DFT results

CdBrCl [P3m1, #156] by r2SCAN+rVV10 -> convex hull distance ΔE_hull 7 meV per atom, cohesive energy Ec 2.61 eV/atom, crystallographic density Dx 4.73 g/cc
Sr4AsBr5 [C2/m, #12] by r2SCAN+rVV10 -> convex hull distance ΔE_hull 20 meV per atom, cohesive energy Ec 4.00 eV/atom, crystallographic density Dx 3.87 g/cc
SnS2 [R-3m, #166] by r2SCAN+rVV10 -> convex hull distance ΔE_hull 0.0 meV per atom, cohesive energy Ec 3.73 eV/atom, crystallographic density Dx 4.38 g/cc, formation energy per atom including spin-orbit coupling -0.516 eV/atom; vs experiment: SnS2 (P-3m1): cohesive energy = 3.49 eV per atom (heats of formation), formation enthalpy = -167 kJ/mol (298 K); SnS2 (α): density = 4.5 g/cm³
BaYCuSe3 [Cmcm, #63] by r2SCAN+rVV10 -> convex hull distance ΔE_hull 0.0 meV per atom, cohesive energy Ec 4.99 eV/atom, crystallographic density Dx 5.73 g/cc
Na3SbO(PO4)2 [P212121, #19] by r2SCAN -> convex hull distance ΔE_hull 0.0 meV per atom, cohesive energy Ec 4.77 eV/atom, crystallographic density Dx 3.28 g/cc, formation energy per atom including spin-orbit coupling -2.226 eV/atom
MnF3 [P42/mnm] by r2SCAN+U -> convex hull distance ΔE_hull 45 meV per atom, crystallographic density Dx 3.66 g/cc; vs experiment: MnF3 (triclinic, distorted rhombohedral, P-1): density = 3.66 g/cm³ (powder, X-ray diffraction)
Ag3TiF9 [Cc, #9] by r2SCAN -> convex hull distance ΔE_hull 33 meV per atom, cohesive energy Ec 3.81 eV/atom, crystallographic density Dx 4.52 g/cc
Fr3CoF7 [Pbam] by r2SCAN+U -> convex hull distance ΔE_hull 0.0 meV per atom, crystallographic density Dx 6.29 g/cc, formation energy per atom including spin-orbit coupling -2.534 eV/atom
Ca2WMoO6 [P21/c, #14] by r2SCAN+U -> convex hull distance ΔE_hull 20 meV per atom, crystallographic density Dx 6.23 g/cc
Ba2PmPaS6 [P21/c, #14] by r2SCAN+rVV10 (remark: 4f levels left out) -> convex hull distance ΔE_hull 0.0 meV per atom, crystallographic density Dx 4.95 g/cc
Tl2NdPmSe4 [P2/m, #10] by r2SCAN+rVV10 (remark: 4f levels left out) -> convex hull distance ΔE_hull 0.0 meV per atom, crystallographic density Dx 6.98 g/cc, formation energy per atom including spin-orbit coupling -1.555 eV/atom
Mn5O8 [C2/m] by r2SCAN+U -> convex hull distance ΔE_hull 0.0 meV per atom, crystallographic density Dx 4.89 g/cc; vs experiment: density = 4.85 g/cm³ (monoclinic, 293 K)
KNpSn2Cl8 [P-1, #2] by r2SCAN+rVV10 -> convex hull distance ΔE_hull 78 meV per atom, cohesive energy Ec 3.71 eV/atom, crystallographic density Dx 3.61 g/cc, formation energy per atom including spin-orbit coupling -1.751 eV/atom
Ba6Ag2AuI3 [C2/m, #12] by r2SCAN+rVV10 -> convex hull distance ΔE_hull 12 meV per atom, cohesive energy Ec 3.32 eV/atom, crystallographic density Dx 5.37 g/cc, formation energy per atom including spin-orbit coupling -0.995 eV/atom
NaFeTiO4 [Pmc21, #26] by r2SCAN+U -> convex hull distance ΔE_hull 8 meV per atom, crystallographic density Dx 4.33 g/cc; vs experiment: NaFeTiO4 (Pnma): density = 4.339 g/cm³ (X-ray density, X-ray diffraction)
HgGaAlSe4 [I-4, #82] by r2SCAN+rVV10 -> convex hull distance ΔE_hull 3 meV per atom, cohesive energy Ec 3.32 eV/atom, crystallographic density Dx 5.69 g/cc, formation energy per atom including spin-orbit coupling -0.705 eV/atom